compound	symmetry	case	method	remark	result
CsK2Ho(PO4)2	P-3m1	holes	HSE	The holes are so heavy that they may hop rather than move in bands, which the calculation assumes	thermoelectric power at 300 K and a carrier density of 1e+18 cm⁻³ 793 μV K⁻¹; thermoelectric power at 300 K and a carrier density of 1e+19 cm⁻³ 594 μV K⁻¹; thermoelectric power at 300 K and a carrier density of 1e+20 cm⁻³ 396 μV K⁻¹; thermoelectric power at 300 K and a carrier density of 1e+21 cm⁻³ 201 μV K⁻¹
RbO	No. 71	-	HSE	-	calculated bandgap 3.3 eV